Simulation summary

DFT (r2SCAN) predicts that Zr2Rh5AlB2 in P4/mbm has a mean interband ε″ (800–2500 nm) of 25.
r2SCAN+rVV10 predicts that AlSbO4 in P21212 has a cell volume per atom of 10.0 Å³ per atom.
r2SCAN+rVV10 gives SrCa2Se3 in P-3m1 a B/G ratio of 1.48, a longitudinal elastic wave velocity (vl) of 4.87 km s⁻¹, a shear sound velocity of 2.90 km s⁻¹, an average speed of sound of 3.21 km s⁻¹, a Debye temperature of 318 K and a minimal lattice thermal conductivity (k_min) of 0.66 W/m-K.
DFT (r2SCAN) predicts that post-perovskite MgGeO3 (-0.5% biaxial strain in the (100) plane) has a minimum optical phonon frequency ω_min at the Γ point (imaginary modes negative) of 128.4 cm^-1, an ε∞ (isotropic average) of 3.641 and a direction-averaged n(0) of 1.908. When unstrained MgGeO3 (phase not stated) is measured, the refractive index is 1.755 (at 589 nm, middle principal value).
r2SCAN+rVV10 predicts that In2SnI2Br2 in C2/m has a ΔE_hull of 48 meV per atom, a cohesive energy of 2.70 eV/atom, a mass density of 4.96 g/cm3 and an E_form (SOC) of -0.597 eV/atom.
DFT (PBEsol) gives the (001) face of TiNbSi4 in C2/m (14.3 Å film) an electronic density of states near the Fermi level (within about 0.2 eV) of 0.449 states/eV per atom.
DFT (r2SCAN) predicts that MgNi14Ir in Amm2 has a resistivity–mean free path product along the worst axis of 11.5 ×10⁻¹⁶ Ω m² and a transport spin polarization of 45 %.
r2SCAN+rVV10 with HSE06 band edges predicts that the V(Y) defect in Y3BiSe6 in P21/m (site 2e at 0.34 0.25 0.92, in the growth that favours it most) (remark: further charges may be stable) has a formation energy for EF in the middle of the band gap of 0.83 eV.
DFT (r2SCAN) gives Ni3GeSe2S2 in C2 a cell volume per atom of 18.6 Å³ per atom.
HISS gives ZnPb2SnTe4 in P2/m a computed band-gap energy of 0.00 eV.
DFT (r2SCAN) gives β-BaCu4S3 a valence-band separation Ev1 − Ev2 of 0.34 eV.
DFT (r2SCAN) gives Ba3Zn4Sn2 in C2/m a free-carrier plasma frequency of 2.30 eV, a r.m.s. Fermi speed of 3.86 ×10⁵ m/s, a resistivity–mean free path product (ρλ) of 42.0 ×10⁻¹⁶ Ω m², an ωp,min of 1.48 eV, a largest principal plasma frequency of 2.74 eV and a ρ0λ along the best axis of 33.5 ×10⁻¹⁶ Ω m².
MACE-MPA-0 (machine-learned potential) predicts that NiCuAg3 in Cm has a minimum optical phonon frequency ω_min at the Γ point (imaginary modes negative) of 90.27 cm^-1.
DFT (r2SCAN) gives Y6SnSe3S2 in C2/m a DOS at the Fermi level (SOC included) of 0.33 per eV per atom.
DFT (PBEsol) predicts that Au2Ag12In5 in C2/m has an a of 13.06 Å, a cell length b of 7.708 Å, a cell parameter along the c axis of 6.989 Å, a mass density of 10.68 g/cm3, an average distance from each atom to its closest neighbor of 2.807 Å and a β angle of the conventional unit cell of 90.59 degrees.
DFT (r2SCAN) predicts that Sr3In9Al2 in Immm has an absorption cross section per unit volume of a small sphere in water from 400 to 700 nm of 12 μm²/μm³ and an absorption cross section per unit volume of a small sphere in water from 700 to 1350 nm of 4.2 μm²/μm³.
r2SCAN+rVV10 predicts that FrEuMnSe3 in Cmcm has a formation energy from the elements of -1.52 eV/atom.
DFT (r2SCAN) predicts that Ti4VN in Cmc21 has an avg. Bader charge (Ti) of 0.78 e, an avg. Bader charge (V) of -1.10 e and an avg. Bader charge (N) of -2.01 e.
r2SCAN+rVV10 predicts that a self-trapped hole in galena (PbS) in Fm-3m (remark: no self-trapped carrier was found) has a trapping energy E_trap of 0.00 eV.
DFT (r2SCAN) predicts that the (001) face of α-cristobalite GeO2 (5.4 Å film) has an E_surf of 1.71 J m-2.
r2SCAN+rVV10 gives In0.68Sn0.32O1.66 glass (remark: a learned potential made the glass) a phonon heat capacity Cv(100 K) in the harmonic approximation of 0.162 J/(g K), a phonon heat capacity Cv(150 K) in the harmonic approximation of 0.236 J/(g K), a phonon heat capacity Cv(200 K) in the harmonic approximation of 0.292 J/(g K), a phonon heat capacity Cv(250 K) in the harmonic approximation of 0.334 J/(g K), a phonon heat capacity Cv(300 K) in the harmonic approximation of 0.364 J/(g K) and a phonon heat capacity Cv(400 K) in the harmonic approximation of 0.401 J/(g K).
HISS+SOC gives the (010) face of Na4TlI5 in Immm (6.6 Å film) a surface electron affinity (EA) of 2.22 eV.
DFT (r2SCAN) predicts that ScCuPb in P-62m (-0.8% biaxial strain in the (10-10) plane) has an electronic density of states near the Fermi level (within about 0.2 eV) of 0.174 states/eV per atom, an energy relative to the unstrained structure of 1.348 meV per atom and a mean in-plane stress (negative in compression) of -1.243 GPa.
DFT (r2SCAN) gives HfMnAl5 in P4/mmm an interband imaginary permittivity ε″ at 3 eV of 15 and an interband imaginary permittivity ε″ at 5 eV of 12.